At the r²SCAN+rVV10 with HSE06 band edges level, β-W (110)/olivine-type Ca2GeO4 (100) (remark: this method failed a lab check: a barrier's change between two metals on one substrate) shows an electron barrier of 1.44 eV and a hole barrier of 4.01 eV.

According to r²SCAN+rVV10 with HSE06 band edges, AlB2-type YSi2 (11-20)/cubic K2O (111) (remark: this method failed a lab check: a barrier's change between two metals on one substrate) has an electron barrier of 2.53 eV and a hole barrier of 0.68 eV.

According to r²SCAN+rVV10 with HSE06 band edges, tetragonal Pd4Se (100)/rhombohedral GaF3 (10-11) (remark: this method failed a lab check: a barrier's change between two metals on one substrate) has an electron barrier of 2.86 eV and a hole barrier of 4.90 eV.

At the r²SCAN with HSE06 band edges level, Zr2Ni on GaN(10-10) (remark: this method failed its lab check) shows an electron barrier of 0.71 eV and a hole barrier of 2.44 eV.

At the r²SCAN+rVV10 with HSE06 band edges level, TiN (001) bonded to orthorhombic perovskite-structured LaScO3 (100) shows an electron barrier of 1.64 eV.

At the r²SCAN with HSE06 band edges level, Si (110) contacted by TaRh3 (remark: this method failed its lab check) shows an electron barrier of 0.59 eV and a hole barrier of 0.53 eV.

At the r²SCAN+rVV10 with HSE06 band edges level, Fe(110) on CaZrO3(001) (orthorhombic perovskite structure) shows an electron barrier of 1.43 eV.

According to r²SCAN+rVV10 with HSE06 band edges, fcc Al (111)/trigonal MgBe2N2 (0001), lattice match 3 (remark: this method failed a lab check: a barrier's change between two metals on one substrate) has an electron barrier of 2.54 eV and a hole barrier of 2.88 eV.

At the r²SCAN+rVV10 with HSE06 band edges level, WC-type MoP (10-11)/rhombohedral B (10-11) (remark: this method failed a lab check: a barrier's change between two metals on one substrate) shows an electron barrier of 1.34 eV and a hole barrier of 0.712 eV.

At the r²SCAN+rVV10 with HSE06 band edges level, the Ti3C2Cl2–1L PdS2 interface (remark: this method failed a lab check: a barrier's change between two contacts, against spectra) shows an electron barrier of 0.624 eV and a hole barrier of 1.613 eV.

At the r²SCAN with HSE06 band edges level, AlGaN2 (10-10) contacted by ZrFe2 (remark: this method failed its lab check) shows an electron barrier of 1.76 eV and a hole barrier of 2.42 eV.

At the r²SCAN with HSE06 band edges level, TaPt2 on GaAs(001) (remark: this method failed its lab check) shows an electron barrier of 0.60 eV and a hole barrier of 0.63 eV.